DFT results

According to r²SCAN, GeRuO4 (No. 109) has a formation energy of -1.50 eV/atom. At the r²SCAN level, HgPu2F7 (No. 65) shows a volume per atom of 19.8 A^3/atom.